DFT results

U4ZrC3 (R-3m) was studied in PBE, where its magnetic moment per formula unit equals 0.00 μB. Sc5Sn3 (P63/mcm) was studied in rVV10, where its total spin moment equals 0.00 μB per formula unit. Mn4Al3GaGe4 (I4mm) was studied in AM05 (remark: another spin order may be lower), where its net moment per formula unit equals 6.60 μB. Within WC, Sc3CoIn2 (P4/mmm) is found to have a total spin moment per formula unit of 0.34 μB. Within r2SCAN+rVV10, ScPdAs (F-43m) is found to have a total magnetic moment per formula unit of 0.00 μB. RhSbTe (P213) was studied in r2SCAN, where its magnetic moment equals 0.00 μB/formula unit. Mn2Au4Pd3 (C2/m) was studied in r2SCAN (remark: not the ground state), where its net moment m per formula unit equals 9.06 Bohr magnetons. Within r2SCAN, RbTlH2 (Cmcm) is found to have a total spin moment of 0.00 μB per formula unit. FePt4Zn (P4/mmm) was studied in SOGGA11 (remark: another spin order may be lower), where its total magnetic moment equals 3.57 μB per formula unit. Within BLYP, K2MoF6 (P-3m1) is found to have a net magnetic moment of 2.00 μB per formula unit. Within r2SCAN, LaNbO4 (I41/a) is found to have a net magnetic moment of 0.00 μB per formula unit. Rb2ZrAs2 (P-3m1) was studied in r2SCAN+rVV10, where its total magnetic moment equals 0.00 μB/formula unit.